DFT results

| Compound | Space group | System | Method | Remark | Result |
|---|---|---|---|---|---|
| Na3LiWO5 | P-1 | - | DFT-r2SCAN | - | electron effective mass m* 5.70 m0 |
| Ba₆Sc₂Al₄O₁₅ | #13 | H interstitial, at the defect's most favorable μ limit | r2SCAN with HSE06 band edges | further charges may be stable | formation energy in the +1 charge state with the Fermi level at the valence band maximum -2.05 eV; formation energy in the -1 charge state with the Fermi level at the valence band maximum 4.67 eV |
| Sc₄S₇O | #8 | - | DFT-PBEsol | - | total (electronic + ionic) dielectric constant 16.3 |
| Co₃Pt₅ | #25 | - | WC | doubtful: it includes the strain energy of another functional's geometry | heat of formation 0.03 eV per atom |
| olivine MgFeSiO₄ | - | - | r2SCAN+U | - | cell volume per atom 10.7 A^3/atom |
| MnFe2Pd6 | C2/m | - | DFT-r2SCAN | - | heat of formation -0.21 eV per atom |
| beta-tellurium dioxide | - | Nb on the Te site | r2SCAN+rVV10 with HSE06 band edges | further charges may be stable | ZPL position for hole capture by a center of charge -1 2.21 eV; Franck–Condon shift for hole capture at charge -1 0.78 eV; average phonon energy for hole capture in charge state -1 52 meV; lower bound on the Huang–Rhys factor S for hole capture in charge state -1 15.0; classical barrier height Eb for nonradiative h⁺ capture at q = -1 0.65 eV; PL band maximum ħω_max for radiative capture of a VBM hole in charge state -1 1.43 eV |
| CsPaI₆ | #166 | - | r2SCAN+rVV10 | - | electron DOS effective mass 29 m0; effective DOS Nc (T = 300 K) 3.8e+21 per cm³; energy separation between the two lowest conduction bands 0.15 eV; hole effective mass mh* 0.89 m0; effective hole mass for density of states calculations 0.93 m0; effective DOS Nv (T = 300 K) 2.3e+19 per cm³ |
| Ni₁₂AlAgCu₂ | #2 | biaxial ε∥ = +3%, (010) plane | PBEsol+DMFT | - | maximum long-time d-shell magnetic moment in the paramagnetic phase 0.340 μ_B; largest instantaneous d-shell magnetic moment 1.024 μ_B; quasiparticle mass enhancement factor m*/mb 2.226 |
| ordered AlAs₀.₈Sb₀.₂ | #82 | [001] axis strained uniaxially by +1.6% | DFT-PBEsol | without LO-TO splitting | highest-frequency Γ mode without LO–TO splitting 345 1/cm |
| zinc oxide | #156 | holes | r2SCAN + SOC | The undoped crystal's own electrons and holes change the coefficient by 10 μV/K or more up to 10¹⁸ per cm³ at 900 K, and the second set's often at heavier doping and lower temperature too. Those values hang on the gap, and on giving electrons and holes the same relaxation time. r2SCAN usually makes a gap too narrow. HSE06 gives these bands a gap of 2.44 eV | thermopower at 900 K for a doping level of 1e+18 cm⁻³ 742 μV K⁻¹; thermopower at 900 K for a doping level of 1e+19 cm⁻³ 605 μV K⁻¹; thermopower at 900 K for a doping level of 1e+20 cm⁻³ 408 μV K⁻¹; thermopower at 900 K for a doping level of 1e+21 cm⁻³ 219 μV K⁻¹ |
| Sr₂MnPt₇P₃ | #119 | - | DFT-r2SCAN | - | C11 223 GPa; C12 107 GPa; C13 123 GPa; C33 236 GPa; C44 73.1 GPa; C66 40.8 GPa |
| Hf₂Au₂Zn₁₅ | #166 | - | DFT-r2SCAN | - | interband contribution to ε2 at 0.5 eV 91; interband contribution to ε2 at 0.75 eV 63; interband contribution to ε2 at 1 eV 38; interband contribution to ε2 at 1.25 eV 28; interband contribution to ε2 at 1.5 eV 24; interband contribution to ε2 at 2 eV 23 |
| (001) Cu₂HgSiSe₄ surface | #121 | top layer half a plane of Cu, then 2 Se, from the bulk band edges | DFT-HSE06 | - | CBM depth below vacuum 4.32 eV |
| BaCo₂Sn₂O₇ | #12 | - | r2SCAN+U | - | cV(298 K) 0.401 kJ/(kg K) |
| silicon | - | C–Bi complex (Cᵢ–Bi_Si) | DFT-HSE06 | at or just beyond a band edge in HSE06 | charge-state transition level (+2/+1) referenced to the VBM 0.01 eV; charge-state transition level (+2/+1) under the CBM 1.13 eV |